Simulation summary

[r2SCAN+rVV10] rhombohedral GaNiCaSr (No. 160): compressional wave velocity = 3.14 km s⁻¹